DFT results

hybrid DFT (HSE06) predicts that triclinic TaTi10Zr4Cs8SiAsO35 (P1) has a calculated smallest direct gap of 2.80 eV.
DFT (r2SCAN) gives cubic Mo4AlTe4Se4 (F-43m) a calculated smallest direct gap of 0.41 eV and a calculated fundamental gap including spin–orbit effects of 0.28 eV.